Computed values

Q: What does PET-OMat-S (machine-learned potential) give for MnTa$_3$ (space group P4/mmm, tetragonal) (remark: without LO-TO splitting)?
A: The ω$_{max}$(Γ) is 252 cm⁻¹.

Q: What does r2SCAN give for MgNa2SnS4 (space group P-42m)?
A: The formation energy from the elements is -1.14 eV atom⁻¹.

Q: What does HSE06 + SOC give for mobile electrons in PtS (space group P4$_2$/m, tetragonal)?
A: The Seebeck coefficient (1e+18 cm⁻³ doping, 900 K) is -607 uV/K, the Seebeck coefficient (1e+19 cm⁻³ doping, 900 K) is -428 uV/K, the Seebeck coefficient (1e+20 cm⁻³ doping, 900 K) is -241 uV/K and the Seebeck coefficient (1e+21 cm⁻³ doping, 900 K) is -115 uV/K.

Q: What does r2SCAN+U+rVV10 give for VAu$_2$Br$_6$ (space group C2/c, monoclinic)?
A: The Au magnetic moment is -0.03 Bohr magnetons and the V magnetic moment is 1.34 Bohr magnetons.

Task: estimate the r2SCAN result for Mg$_5$TiO$_{10}$B$_2$ (space group Pmc2$_1$, orthorhombic).
Answer: atomic volume 9.6 Å³ per atom

Task: estimate the r2SCAN+rVV10 result for Tc$_2$OsO$_8$ (space group P-3m1, trigonal).
Answer: CBM effective mass 0.87 m_e

Q: What does r2SCAN give for BiLa$_2$S (space group R-3m, rhombohedral)?
A: The formation energy from the elements is -1.80 eV atom⁻¹.

Q: What does N12 give for La4Zn4Al3In (space group Pm) (remark: doubtful: it includes the strain energy of another functional's geometry)?
A: The formation energy from the elements is -0.47 eV atom⁻¹.

Q: What does r2SCAN+rVV10 give for CeLa$_3$Rb$_4$Se$_8$ (space group R-3m, rhombohedral) (T/K = 300)?
A: The κ$_L$ along a is 3.5 W/mK, the κ$_L$,b is 3.5 W/mK and the lattice thermal conductivity along [001] is 2.0 W/mK.

Task: estimate the r2SCAN+rVV10 result for SnS (space group P212121).
Answer: CBM effective mass 0.44 m_e
In the lab, SnS (Pnma) shows an electron mass of 0.45 m_e (density-of-states, approximate).

Task: estimate the MACE-MPA-0 (machine-learned potential) result for GaInAgLa (space group F-43m, cubic).
Answer: atomic volume 23.4 Å³ per atom

Task: estimate the r2SCAN result for Ga$_3$CuY$_3$Ge$_2$ (space group P-62m, hexagonal).
Answer: worst-axis ρ$_{0λ}$ 22.4 ×10⁻¹⁶ Ω m²